First-principles data

[r²SCAN] AuSbSO2F6 (P2_1/c, monoclinic): volume of the unit cell = 733.9 Å³, number of atoms in the cell = 44
[EAM (force field)] Mo2Ni7 (C2/m, monoclinic) (remark: doubtful: it relaxed to a cell whose proportions differ from the given one's by over 8%): volume of the unit cell = 219.5 Å³, number of formula units Z = 2
[GGA-PBEsol] KCo2In9 (P6/mmm): unit cell volume = 273.7 Å³, number of formula units Z = 1, volume per atom = 22.81 Å³
[r²SCAN+rVV10] C5H9O4PS (Pna2_1, orthorhombic): conventional cell volume (Z = 4) = 744.8 Å³
[GGA-PBEsol] In2Te5 (I4/m): unit-cell volume = 465.1 Å³, number of formula units Z = 2
[HSE] AgRa2ReO6 (Fm-3m): unit cell volume (Z = 4) = 626.1 Å³
[r²SCAN] La2Ir2Ni (Immm, orthorhombic): unit cell volume (10 atoms) = 210.0 Å³
[SevenNet-0 (machine-learned potential)] LaAg2 (Imma, orthorhombic): unit cell volume (Z = 4) = 298.6 Å³
[r²SCAN] AgFe3Cr2S8 (Imm2, orthorhombic): cell volume (Z = 2) = 512.4 Å³
[r²SCAN] ZnAl2O4 spinel (Fd-3m): unit-cell volume (Z = 8) = 527.0 Å³
[r²SCAN+rVV10] rock salt GeSe (Fm-3m, cubic): cell volume = 175.4 Å³, number of formula units Z = 4
[MACE-MPA-0 (machine-learned potential)] RuPtPdSi3 (P4mm, tetragonal) (remark: doubtful: it relaxed to a cell whose proportions differ from the given one's by over 8%): conventional cell volume = 83.40 Å³, number of formula units Z = 1, volume per atom = 13.90 Å³
[r²SCAN] BaCd(CO3)2 (R-3, rhombohedral): conventional cell volume (hexagonal axes, Z = 3) = 416.7 Å³, volume per atom = 13.89 Å³
[r²SCAN] TiMo6Ru (P4/mmm, tetragonal): cell volume = 123.9 Å³, number of atoms in the cell = 8
[r²SCAN+U] Ca3CmTi4O12 (Pm, monoclinic): cell volume V (20 atoms) = 227.6 Å³
[r²SCAN+rVV10] NbSeS (P321): unit cell volume = 919.0 Å³, number of formula units Z = 14